Fe4 Nb5 Si4 (I4/m)
functional: DFT-r2SCAN
slope of ln(magnetic moment) vs. ln(volume): 0.94
modulus of hydrostatic compression: 191 GPa

F6 Ni1 Ti1 (R3̄)
functional: r2SCAN+U and HSE06
electronic part of the relative permittivity (εel): 2.49
ε0 − ε∞: 4.03
n: 1.58
Δn: 0.017
electronic zero-frequency reflectivity R(0): 0.050
electronic polarizability: 8.00 Å³ per formula unit

Au1 Ca1 Y1 Zn1 (P4mm)
functional: DFT-r2SCAN
incompressibility: 56 GPa

Ag6 Al2 Ga3 (R3̄m)
functional: DFT-r2SCAN
rigidity modulus: 17.3 GPa
elastic modulus: 48.8 GPa
Poisson coefficient: 0.41
mass density: 8.18 g/cm^3
modulus of hydrostatic compression: 93.2 GPa
AU: 3.7

Ge2 Mg1 O5 (P1̄), N_O, 2i, frac. coords. 0.41 0.2 0.0, growth conditions minimizing the defect's E_form
functional: r2SCAN with HSE06 band edges
formation energy ΔEf with the Fermi level at the center of the bandgap: 2.64 eV

LiGd(CO3)2 (C2/c)
functional: DFT-r2SCAN
magnetic moment on the gadolinium atom: 6.90 Bohr magnetons

B1 Gd1 O4 Sr1 (Pnma)
functional: DFT-r2SCAN
me*[010]: 0.43 m_0
me* along c: 0.71 m_0
a-axis electron effective mass: 0.74 m_0

cadmium metavanadate (C2/m), holes
functional: r2SCAN + spin-orbit coupling
absolute Seebeck coefficient S(T = 600 K) at doping level N = 1e+18 cm⁻³: 849 uV/K
absolute Seebeck coefficient S(T = 600 K) at doping level N = 1e+19 cm⁻³: 650 uV/K
absolute Seebeck coefficient S(T = 600 K) at doping level N = 1e+20 cm⁻³: 452 uV/K
absolute Seebeck coefficient S(T = 600 K) at doping level N = 1e+21 cm⁻³: 253 uV/K